Task: estimate the DFT-r2SCAN result for Ca2Ga2SiO6(OH)2 (I-42m) (remark: signs depend on the cell's orientation).
Answer: Pockels coefficient (r63) 1.12 pm/V and Pockels coefficient (r41) 0.80 pm/V

Q: What does DFT-r2SCAN give for lithium chloride (LiCl) (P63mc) (remark: signs depend on the cell's orientation)?
A: The Pockels coefficient (r33) is 1.67 pm/V, the Pockels coefficient (r13) is -0.58 pm/V and the Pockels coefficient (r51) is -0.50 pm/V.

Q: What does DFT-r2SCAN give for Lu2MoO6 (I-42m) (remark: signs depend on the cell's orientation)?
A: The Pockels coefficient (r63) is 0.63 pm/V and the Pockels coefficient (r41) is -0.11 pm/V.

Q: What does r2SCAN and r2SCAN+rVV10 give for tin diselenide (SnSe2) (I-42d) (remark: signs depend on the cell's orientation)?
A: The Pockels coefficient (r41) is -11.5 pm/V and the Pockels coefficient (r63) is -8.28 pm/V.

Q: What does r2SCAN and r2SCAN+rVV10 give for Mg3TeSe2 (Cc) (remark: signs depend on the cell's orientation)?
A: The Pockels coefficient (r33) is 0.54 pm/V, the Pockels coefficient (r11) is -0.34 pm/V, the Pockels coefficient (r62) is 0.29 pm/V, the Pockels coefficient (r21) is 0.28 pm/V, the Pockels coefficient (r42) is -0.25 pm/V and the Pockels coefficient (r51) is -0.22 pm/V.

Task: estimate the DFT-r2SCAN result for CuAl5Se8 (C2) (remark: signs depend on the cell's orientation).
Answer: Pockels coefficient (r12) -1.37 pm/V, Pockels coefficient (r61) -1.32 pm/V, Pockels coefficient (r32) 1.15 pm/V, Pockels coefficient (r43) 1.14 pm/V, Pockels coefficient (r22) -0.73 pm/V and Pockels coefficient (r52) -0.31 pm/V

Q: What does DFT-r2SCAN give for silica (SiO2) (I-43m) (remark: signs depend on the cell's orientation)?
A: The Pockels coefficient (r41) is -0.31 pm/V.

Q: What does r2SCAN and r2SCAN+rVV10 give for potassium thioantimonate (K3SbS4) (I-43m) (remark: signs depend on the cell's orientation)?
A: The Pockels coefficient (r41) is -2.60 pm/V.

Q: What does DFT-r2SCAN give for Cu2CdSiTe2S2 (C2) (remark: signs depend on the cell's orientation)?
A: The Pockels coefficient (r32) is 3.58 pm/V, the Pockels coefficient (r43) is 3.15 pm/V, the Pockels coefficient (r63) is 2.42 pm/V, the Pockels coefficient (r52) is 2.31 pm/V, the Pockels coefficient (r22) is 2.20 pm/V and the Pockels coefficient (r41) is 1.98 pm/V.

Q: What does DFT-r2SCAN give for GePN3 (P21) (remark: signs depend on the cell's orientation)?
A: The Pockels coefficient (r22) is 1.72 pm/V, the Pockels coefficient (r43) is -1.35 pm/V, the Pockels coefficient (r12) is -1.23 pm/V, the Pockels coefficient (r32) is -0.99 pm/V, the Pockels coefficient (r63) is 0.53 pm/V and the Pockels coefficient (r61) is -0.53 pm/V.

Task: estimate the DFT-r2SCAN result for barium indate (Ba2In2O5) (Pmm2) (remark: signs depend on the cell's orientation).
Answer: Pockels coefficient (r23) 3.95 pm/V, Pockels coefficient (r42) 2.18 pm/V, Pockels coefficient (r33) -1.71 pm/V, Pockels coefficient (r13) -1.69 pm/V and Pockels coefficient (r51) -0.11 pm/V

Q: What does DFT-r2SCAN give for AlTa(PO4)2(SO4) (Cc) (remark: signs depend on the cell's orientation)?
A: The Pockels coefficient (r11) is -2.50 pm/V, the Pockels coefficient (r33) is 2.11 pm/V, the Pockels coefficient (r23) is -1.73 pm/V, the Pockels coefficient (r13) is -1.17 pm/V, the Pockels coefficient (r42) is -1.15 pm/V and the Pockels coefficient (r21) is 1.03 pm/V.